Formula  Space group  Theory  Result  experiment
Co2Se3S12  R3, no. 146  PBE  density 2.76 g/cm³; energy above competing phases 32 meV/atom; cohesive energy 3.32 eV/atom  -
KNi4F12  R-3, no. 148  r2SCAN+U  density 4.03 g/cm³; energy above competing phases 59 meV/atom  -
CoO  P4_2/mmc, no. 131  r2SCAN+U  density 5.25 g/cm³  CoO (Fm-3m): density 6.46 g/cm³
TiP2Se2S4  Fdd2, no. 43  r2SCAN+rVV10  density 2.80 g/cm³; energy above competing phases 6 meV/atom; cohesive energy 3.92 eV/atom  -
NpRh2GaSi  P4/nmm, no. 129  r2SCAN  density 10.37 g/cm³; energy above competing phases -26 meV/atom; cohesive energy 5.48 eV/atom; states at Fermi level 0.62 per eV per atom  -
O3-NiO2  -  r2SCAN+rVV10  density 5.17 g/cm³; cohesive energy 4.46 eV/atom  -
SrEuSi4  I-4m2, no. 119  r2SCAN  density 4.47 g/cm³; energy above competing phases 11 meV/atom; cohesive energy 4.26 eV/atom; states at Fermi level 0.33 per eV per atom  -
Li5Sr4Mg11P4  P4/nmm, no. 129  r2SCAN  density 2.43 g/cm³; energy above competing phases 33 meV/atom; cohesive energy 2.53 eV/atom; states at Fermi level 0.21 per eV per atom  -